Simulation summary

When AgZrF<sub>6</sub> (P-1, No. 2) is calculated with DFT (r2SCAN), the field gradient Vzz (Ag) is -25.5 ×10²¹ V/m², the field gradient's asymmetry (Ag) is 0.08, the field gradient Vzz (Zr) is -10.0 ×10²¹ V/m², the field gradient's asymmetry (Zr) is 0.10, the quadrupole coupling size (Zr) is 42.7 MHz and the highest NQR line (Zr) is 12.8 MHz.
When Ga<sub>4</sub>Al<sub>2</sub>O<sub>9</sub> (P-3c1, No. 165) is calculated with DFT (r2SCAN), the field gradient Vzz (Al) is 0.57 ×10²¹ V/m², the field gradient's asymmetry (Al) is 0.00, the quadrupole coupling size (Al) is 2.01 MHz and the highest NQR line (Al) is 0.604 MHz.
When Ca<sub>2</sub>RhIn<sub>8</sub> (P4/mmm, No. 123) is calculated with DFT (r2SCAN), the field gradient Vzz (Ca) is 0.15 ×10²¹ V/m², the field gradient's asymmetry (Ca) is 0.00, the quadrupole coupling size (Ca) is 0.151 MHz, the highest NQR line (Ca) is 0.032 MHz, the field gradient Vzz (Rh) is -0.70 ×10²¹ V/m² and the field gradient's asymmetry (Rh) is 0.00.
When CsBaPuBr<sub>6</sub> (P-31c, No. 163) is calculated with r²SCAN+U, the field gradient Vzz (Cs) is 0.47 ×10²¹ V/m², the field gradient's asymmetry (Cs) is 0.79, the quadrupole coupling size (Cs) is 0.039 MHz, the highest NQR line (Cs) is 0.008 MHz, the field gradient Vzz (Ba) is 4.12 ×10²¹ V/m² and the field gradient's asymmetry (Ba) is 0.16.
We ran DFT (r2SCAN) on Y<sub>2</sub>BiO<sub>2</sub> (I4/mmm, No. 139) and found that its field gradient Vzz (Y) is 5.46 ×10²¹ V/m², its field gradient's asymmetry (Y) is 0.00, its field gradient Vzz (Bi) is -81.6 ×10²¹ V/m², its field gradient's asymmetry (Bi) is 0.00, its quadrupole coupling size (Bi) is 832 MHz and its highest NQR line (Bi) is 139 MHz.
We ran r²SCAN+rVV10 on C<sub>14</sub>H<sub>15</sub>NO<sub>4</sub> (C2/c, No. 15) and found that its field gradient Vzz (N) is 0.60 ×10²¹ V/m², its field gradient's asymmetry (N) is 0.83, its quadrupole coupling size (N) is 0.298 MHz and its highest NQR line (N) is 0.285 MHz.
When Na2UF8 (I4/mmm) is calculated with DFT (r2SCAN), the field gradient Vzz (Na) is 0.05 ×10²¹ V/m², the field gradient's asymmetry (Na) is 0.00, the quadrupole coupling size (Na) is 0.127 MHz, the highest NQR line (Na) is 0.063 MHz, the field gradient Vzz (U) is -7.97 ×10²¹ V/m² and the field gradient's asymmetry (U) is 0.00.
When K<sub>8</sub>SnP<sub>4</sub> (Fd-3m, No. 227) is calculated with r²SCAN+rVV10, the field gradient Vzz (Sn) is 0.00 ×10²¹ V/m², the field gradient Vzz (P) is 9.88 ×10²¹ V/m² and the field gradient's asymmetry (P) is 0.00.
When YbCu (Pnma, No. 62) is calculated with DFT (r2SCAN), the field gradient Vzz (Cu) is 3.28 ×10²¹ V/m², the field gradient's asymmetry (Cu) is 0.92, the quadrupole coupling size (Cu) is 17.4 MHz and the highest NQR line (Cu) is 9.88 MHz.
When FeRh<sub>2</sub>Cu<sub>2</sub> (R-3m, No. 166) is calculated with DFT (r2SCAN), the field gradient Vzz (Fe) is 1.98 ×10²¹ V/m², the field gradient's asymmetry (Fe) is 0.00, the field gradient Vzz (Rh) is 1.58 ×10²¹ V/m², the field gradient's asymmetry (Rh) is 0.00, the field gradient Vzz (Cu) is 1.97 ×10²¹ V/m² and the field gradient's asymmetry (Cu) is 0.00.
When Mn2CeBa3O9 (P-3m1) is calculated with r²SCAN+U, the field gradient Vzz (Mn) is -0.02 ×10²¹ V/m², the field gradient's asymmetry (Mn) is 0.00, the quadrupole coupling size (Mn) is 0.158 MHz and the highest NQR line (Mn) is 0.047 MHz.
When Ti2AlC MAX phase (P63/mmc) is calculated with DFT (r2SCAN), the field gradient Vzz (Ti) is 2.44 ×10²¹ V/m², the field gradient's asymmetry (Ti) is 0.00, the quadrupole coupling size (Ti) is 14.5 MHz, the highest NQR line (Ti) is 3.12 MHz, the field gradient Vzz (Al) is -4.51 ×10²¹ V/m² and the field gradient's asymmetry (Al) is 0.00.